Simulation summary

Calculations on As₂NiSrTi (space group C2) with r2SCAN yield a cell volume (30 atoms) of 613.2 Å³.
Calculations on B₁₂Zr (space group Fm3̄m) with SCAN yield a unit cell volume of 402.0 Å³ and a number of atoms in the cell of 52.
With r2SCAN, we obtain for CuH₂Hf₂ (space group I4/mmm) a unit cell volume (10 atoms) of 119.3 Å³.
Calculations on AuKSe₂Te (space group C2/c) with OFR2 yield a conventional cell volume of 583.0 Å³, a number of atoms in the cell of 20 and a volume per atom of 29.15 Å³.
With SevenNet-0 (machine-learned potential), we obtain for MoPt₃ (space group Pmmn) a volume of the conventional unit cell (8 atoms) of 124.9 Å³.
Calculations on AgCu₃ (space group I4/mmm) with HSE06 yield a volume of the conventional unit cell (8 atoms) of 107.9 Å³ and a volume per atom of 13.49 Å³.
With r2SCAN+U, we obtain for FeK₃O₉Ta₂ (space group P3̄m1) a conventional cell volume of 192.8 Å³ and a number of formula units Z of 1.
With HSE06, we obtain for AsLa₂Se (space group P4/mmm) a unit cell volume of 114.8 Å³, a number of formula units Z of 1 and a volume per atom of 28.71 Å³.
With r2SCAN, we obtain for GaNi₄Si (space group Pmn2₁) a unit cell volume of 132.1 Å³ and a number of atoms in the cell of 12.
With r2SCAN, we obtain for Mg2CdZnTe4 (space group Pmm2) a cell volume V of 262.2 Å³ and a number of formula units Z of 1.
With PBE, we obtain for B₁₂Y (space group Fm3̄m) a conventional cell volume (Z = 4) of 421.2 Å³.
Calculations on NaDyPb6 (space group P4/mmm) with r2SCAN yield a volume of the conventional unit cell of 230.9 Å³, a number of formula units Z of 1 and a volume per atom of 28.86 Å³.
With PBEsol, we obtain for CaO₃Pd (space group P6₃22) a volume of the conventional unit cell (10 atoms) of 133.8 Å³ and a volume per atom of 13.38 Å³.
With r2SCAN, we obtain for LiNpO2(PO4) (space group P-1) a unit cell volume of 240.5 Å³, a number of formula units Z of 2 and a volume per atom of 13.36 Å³.
Calculations on Rb4AuHCl2 (space group P2/m) with r2SCAN yield a volume of the conventional unit cell of 289.7 Å³ and a number of formula units Z of 1.
Calculations on ClH₃Pb (space group Cmc2₁) with vdW-DF yield a unit-cell volume of 400.9 Å³, a number of atoms in the cell of 20 and a volume per atom of 20.05 Å³.